First-principles data

With r2SCAN+U, we obtain for Ni16 O32 Si7 Sn1 in P-43m a volume of the unit cell of 535.9 Å³ and a number of formula units Z of 1. With optB88-vdW, we obtain for BiSbSe2Te in R3m a unit cell volume (hexagonal axes) of 470.4 Å³ and a number of formula units Z of 3. Calculations on Li2NbV4Mo7N16 in Amm2 with DFT (r2SCAN) yield a unit cell volume of 582.0 Å³ and a number of formula units Z of 2. With rev-vdW-DF2, we obtain for AgBiOS in P4/nmm a unit cell volume (8 atoms) of 142.4 Å³ and a volume per atom of 17.79 Å³. Calculations on Al3 As3 Ga2 Sb2 in Cm with PET-OMAD-S (machine-learned potential) yield a unit cell volume of 503.1 Å³ and a number of formula units Z of 2. Calculations on Pd2P in Cmc21 with DFT (r2SCAN) yield a conventional cell volume (24 atoms) of 351.7 Å³. With SevenNet-0 (machine-learned potential), we obtain for As2 Cr1 Mn1 in Pmn2$_1$ a volume of the unit cell (Z = 2) of 116.8 Å³. Calculations on AuBGeO4 in I-4 with hybrid DFT (HSE06) yield a volume of the unit cell of 169.9 Å³, a number of atoms in the cell of 14 and a volume per atom of 12.13 Å³. Calculations on Ni15 O32 Rh1 Si8 in P-1 with hybrid DFT (HSE06) yield a unit cell volume (Z = 1) of 525.3 Å³ and a volume per atom of 9.380 Å³. With DFT (PBEsol), we obtain for Ge2 Sb2 Se5 in Cm a unit cell volume of 457.7 Å³, a number of atoms in the cell of 18 and a volume per atom of 25.43 Å³. With DFT (r2SCAN), we obtain for Cu1 Li2 Nb1 S4 in I-4 a unit cell volume of 329.0 Å³ and a number of atoms in the cell of 16. With MEAM (force field), we obtain for Al1 Mg1 in P2/m a conventional cell volume of 118.9 Å³ and a number of formula units Z of 3.